Calculations on the junction between GaP₀.₁₂₅As₀.₈₇₅ and Ga₀.₅Al₀.₅As grown on GaAs(001) with HSE06 + spin-orbit coupling yield a band offset CBM(Al₀.₅Ga₀.₅As) − CBM(GaAs₀.₈₇₅P₀.₁₂₅) of 0.298 eV, a band offset VBM(GaAs₀.₈₇₅P₀.₁₂₅) − VBM(Al₀.₅Ga₀.₅As) of 0.257 eV, a calculated band gap E_g of GaP0.125As0.875 of 1.40 eV and a calculated band gap E_g of Ga0.5Al0.5As of 1.96 eV.
With HSE06 + spin-orbit coupling, we obtain for the junction between Ga₀.₆₈₇₅Al₀.₃₁₂₅N and GaN grown on GaN(0001) a band offset CBM(GaN) − CBM(Al₀.₃₁₂₅Ga₀.₆₈₇₅N) of -0.333 eV, a calculated band gap E_g of Ga0.6875Al0.3125N of 3.80 eV and a calculated band gap E_g of GaN of 3.22 eV.